DFT results

Calculations on BeP$_{2}$ in C2/c with r2SCAN with spin–orbit coupling (remark: The undoped crystal's own electrons and holes change the coefficient by 10 μV/K or more up to 10¹⁸ per cm³ at 900 K, and the second set's often at heavier doping and lower temperature too. Those values hang on the gap, and on giving electrons and holes the same relaxation time. r2SCAN usually makes a gap too narrow. HSE06 gives these bands a gap of 1.53 eV) yield a undoped Seebeck coefficient (600 K) of 55 μV/K and a undoped Seebeck coefficient (900 K) of 45 μV/K.

With HSE06 with spin–orbit coupling, we obtain for Nb$_{3}$TeCl$_{7}$ in P-3m1 (remark: The electrons are so heavy that they may hop rather than move in bands, which the calculation assumes) a undoped Seebeck coefficient (a, 900 K) of -390 μV/K.

Calculations on Sn$_{2}$Mg$_{6}$Si in Immm with r2SCAN with spin–orbit coupling (remark: The undoped crystal's own electrons and holes change the coefficient by 10 μV/K or more up to 10¹⁸ per cm³ at 300 K, up to 10¹⁹ at 600 K and up to 10²⁰ at 900 K, and the second set's often at heavier doping and lower temperature too. Those values, of which some even have their sign reversed, hang on the gap, and on giving electrons and holes the same relaxation time. r2SCAN usually makes a gap too narrow. HSE06 gives these bands a gap of 0.26 eV) yield a undoped Seebeck coefficient (300 K) of -115 μV/K, a undoped Seebeck coefficient (600 K) of -116 μV/K and a undoped Seebeck coefficient (900 K) of -105 μV/K.

Calculations on ScSbS$_{3}$ in P2$_{1}$/m with r2SCAN with spin–orbit coupling (remark: The undoped crystal's own electrons and holes change the coefficient by 10 μV/K or more up to 10¹⁸ per cm³ at 900 K, and the second set's often at heavier doping and lower temperature too. Those values hang on the gap, and on giving electrons and holes the same relaxation time. r2SCAN usually makes a gap too narrow. HSE06 gives these bands a gap of 1.31 eV) yield a undoped Seebeck coefficient (best conducting, 600 K) of -431 μV/K, a undoped Seebeck coefficient (best conducting, 900 K) of -264 μV/K, a undoped Seebeck coefficient (second, 600 K) of 538 μV/K, a undoped Seebeck coefficient (second, 900 K) of 395 μV/K, a undoped Seebeck coefficient (third, 600 K) of 644 μV/K and a undoped Seebeck coefficient (third, 900 K) of 466 μV/K.

Calculations on cubic TiS2 in Fd-3m with r2SCAN with spin–orbit coupling (remark: The undoped crystal's own electrons and holes change the coefficient by 10 μV/K or more up to 10¹⁹ per cm³ at 300 K, up to 10²⁰ at 600 K and up to 10²⁰ at 900 K, and the second set's often at heavier doping and lower temperature too. Those values, of which some even have their sign reversed, hang on the gap, and on giving electrons and holes the same relaxation time. r2SCAN usually makes a gap too narrow. HSE06 gives these bands a gap of 0.23 eV) yield a undoped Seebeck coefficient (300 K) of -15 μV/K, a undoped Seebeck coefficient (600 K) of -2 μV/K and a undoped Seebeck coefficient (900 K) of 11 μV/K.

With r2SCAN with spin–orbit coupling, we obtain for TiPb$_{3}$O$_{6}$ in Cmc2$_{1}$ (remark: The undoped crystal's own electrons and holes change the coefficient by 10 μV/K or more up to 10¹⁸ per cm³ at 900 K, and the second set's often at heavier doping and lower temperature too. Those values hang on the gap, and on giving electrons and holes the same relaxation time. r2SCAN usually makes a gap too narrow. HSE06 gives these bands a gap of 1.93 eV) a undoped Seebeck coefficient (a, 900 K) of -193 μV/K, a undoped Seebeck coefficient (b, 900 K) of 206 μV/K and a undoped Seebeck coefficient (c, 900 K) of -448 μV/K.

With HSE06 with spin–orbit coupling, we obtain for BaTeSe in Imm2 a undoped Seebeck coefficient (a, 300 K) of 18 μV/K, a undoped Seebeck coefficient (a, 600 K) of 38 μV/K, a undoped Seebeck coefficient (a, 900 K) of 56 μV/K, a undoped Seebeck coefficient (b, 300 K) of 3 μV/K, a undoped Seebeck coefficient (b, 600 K) of -11 μV/K and a undoped Seebeck coefficient (b, 900 K) of -19 μV/K.

Calculations on ErPdP in Pnma with r2SCAN with spin–orbit coupling (remark: The undoped crystal's own electrons and holes change the coefficient by 10 μV/K or more up to 10¹⁹ per cm³ at 300 K, up to 10²⁰ at 600 K and up to 10²⁰ at 900 K, and the second set's often at heavier doping and lower temperature too. Those values, of which some even have their sign reversed, hang on the overlap, and on giving electrons and holes the same relaxation time. r2SCAN can close a real gap. In the DFT code and without spin-orbit coupling, HSE06 gives these bands no gap) yield a undoped Seebeck coefficient (c, 300 K) of 8 μV/K, a undoped Seebeck coefficient (c, 600 K) of -37 μV/K and a undoped Seebeck coefficient (c, 900 K) of -50 μV/K.

Calculations on BiSrO$_{3}$ in C2/m with r2SCAN with spin–orbit coupling (remark: The undoped crystal's own electrons and holes change the coefficient by 10 μV/K or more up to 10¹⁸ per cm³ at 600 K and up to 10¹⁹ at 900 K, and the second set's often at heavier doping and lower temperature too. Those values, of which some even have their sign reversed, hang on the gap, and on giving electrons and holes the same relaxation time. r2SCAN usually makes a gap too narrow. HSE06 gives these bands a gap of 0.97 eV) yield a undoped Seebeck coefficient (best conducting, 300 K) of -483 μV/K, a undoped Seebeck coefficient (best conducting, 600 K) of -244 μV/K, a undoped Seebeck coefficient (best conducting, 900 K) of -176 μV/K, a undoped Seebeck coefficient (second, 300 K) of 56 μV/K, a undoped Seebeck coefficient (second, 600 K) of 42 μV/K and a undoped Seebeck coefficient (second, 900 K) of 15 μV/K.

With HSE06 with spin–orbit coupling, we obtain for MgP4 in P21/c a undoped Seebeck coefficient (900 K) of -50 μV/K.

Calculations on Sn$_{2}$CaSe$_{3}$ in Immm with r2SCAN with spin–orbit coupling (remark: The undoped crystal's own electrons and holes change the coefficient by 10 μV/K or more up to 10¹⁹ per cm³ at 900 K, and the second set's often at heavier doping and lower temperature too. Those values hang on the gap, and on giving electrons and holes the same relaxation time. r2SCAN usually makes a gap too narrow. HSE06 gives these bands a gap of 0.72 eV) yield a undoped Seebeck coefficient (a, 300 K) of 415 μV/K, a undoped Seebeck coefficient (a, 600 K) of 134 μV/K, a undoped Seebeck coefficient (a, 900 K) of 58 μV/K, a undoped Seebeck coefficient (b, 300 K) of 23 μV/K, a undoped Seebeck coefficient (b, 600 K) of 1 μV/K and a undoped Seebeck coefficient (b, 900 K) of -3 μV/K.

Calculations on SnBa$_{2}$SbP in P2$_{1}$/m with HSE06 with spin–orbit coupling yield a undoped Seebeck coefficient (best conducting, 300 K) of -317 μV/K, a undoped Seebeck coefficient (best conducting, 600 K) of -202 μV/K, a undoped Seebeck coefficient (best conducting, 900 K) of -171 μV/K, a undoped Seebeck coefficient (second, 600 K) of 12 μV/K and a undoped Seebeck coefficient (second, 900 K) of 33 μV/K.

With r2SCAN with spin–orbit coupling, we obtain for β-Ag$_{2}$Te (remark: The undoped crystal's own electrons and holes change the coefficient by 10 μV/K or more up to 10²⁰ per cm³ at 300 K, up to 10²⁰ at 600 K and up to 10²⁰ at 900 K, and the second set's often at heavier doping and lower temperature too. Those values hang on the overlap, and on giving electrons and holes the same relaxation time. r2SCAN can close a real gap. HSE06 gives these bands a gap of 0.03 eV) a undoped Seebeck coefficient (third, 300 K) of 171 μV/K, a undoped Seebeck coefficient (third, 600 K) of 150 μV/K and a undoped Seebeck coefficient (third, 900 K) of 124 μV/K.

With r2SCAN with spin–orbit coupling, we obtain for TlSe-type TlS (remark: The undoped crystal's own electrons and holes change the coefficient by 10 μV/K or more up to 10¹⁸ per cm³ at 600 K and up to 10¹⁹ at 900 K, and the second set's often at heavier doping and lower temperature too. Those values, of which some even have their sign reversed, hang on the gap, and on giving electrons and holes the same relaxation time. r2SCAN usually makes a gap too narrow. HSE06 gives these bands a gap of 1.04 eV) a undoped Seebeck coefficient (300 K) of -288 μV/K, a undoped Seebeck coefficient (600 K) of -181 μV/K and a undoped Seebeck coefficient (900 K) of -138 μV/K.

With HSE06 with spin–orbit coupling, we obtain for RbSb$_{2}$Se$_{4}$ in P-1 a undoped Seebeck coefficient (best conducting, 900 K) of -285 μV/K, a undoped Seebeck coefficient (second, 900 K) of 310 μV/K and a undoped Seebeck coefficient (third, 900 K) of -129 μV/K.

With HSE06 with spin–orbit coupling, we obtain for SnCdAg$_{2}$Te$_{3}$S in Cm a undoped Seebeck coefficient (third, 300 K) of -876 μV/K, a undoped Seebeck coefficient (third, 600 K) of -493 μV/K and a undoped Seebeck coefficient (third, 900 K) of -356 μV/K.